We ran r2SCAN on monoclinic Sc₂GeTe₄ in C2/m and found that its unit cell volume is 420.7 Å³ and its number of atoms in the cell is 14.